{"compound": "2D heterostructure LaOBr/BiTeCl", "method": "r2SCAN+rVV10", "binding energy [meV/Å²]": 9.07, "spacing [Å]": 3.34}
{"compound": "In2Se3-oct on WSSe", "method": "r2SCAN+rVV10", "remark": "unreliable, as it has next to no gap", "binding energy [meV/Å²]": 15.7, "spacing [Å]": 3.50, "interface dipole [eV]": 0.343}
{"compound": "2D heterostructure LaOCl/GaTe", "method": "r2SCAN+rVV10", "binding energy [meV/Å²]": 10.6, "spacing [Å]": 3.56, "interface dipole [eV]": -0.0591}
{"compound": "2D heterostructure Sb₂Te₃/PtSTe", "method": "r2SCAN+rVV10", "binding energy [meV/Å²]": 15.39, "spacing [Å]": 3.706, "interface dipole [eV]": 0.095}
{"compound": "2D heterostructure WTeS/MoSe₂", "method": "r2SCAN+rVV10", "binding energy [meV/Å²]": 17.6, "spacing [Å]": 3.43, "interface dipole [eV]": 0.0440}
{"compound": "2D heterostructure GaSe/GeH", "method": "r2SCAN+rVV10", "binding energy [meV/Å²]": 8.19, "spacing [Å]": 2.77, "interface dipole [eV]": -0.0178}
{"compound": "InOCl on SiH", "method": "r2SCAN+rVV10", "binding energy [meV/Å²]": 6.38, "spacing [Å]": 2.69, "interface dipole [eV]": -0.0192}
{"compound": "2D heterostructure PbBi₂Te₄/GaTe", "method": "r2SCAN+rVV10", "binding energy [meV/Å²]": 12.71, "spacing [Å]": 3.817, "interface dipole [eV]": 0.072}
{"compound": "2D heterostructure PtSSe/In2Se3-oct", "method": "r2SCAN+rVV10", "binding energy [meV/Å²]": 13.87, "spacing [Å]": 3.465, "interface dipole [eV]": -0.093}
{"compound": "2D heterostructure MoSe₂/HfSe₂", "method": "r2SCAN+rVV10", "binding energy [meV/Å²]": 15.5, "spacing [Å]": 3.53, "interface dipole [eV]": -0.0361}
{"compound": "2D heterostructure WSeS/WSSe", "method": "r2SCAN+rVV10", "binding energy [meV/Å²]": 17.81, "spacing [Å]": 3.514, "interface dipole [eV]": 0.05}
{"compound": "2D heterostructure Bi₂Te₂Se/In2Se3-tet", "method": "r2SCAN+rVV10", "binding energy [meV/Å²]": 12.80, "spacing [Å]": 3.566}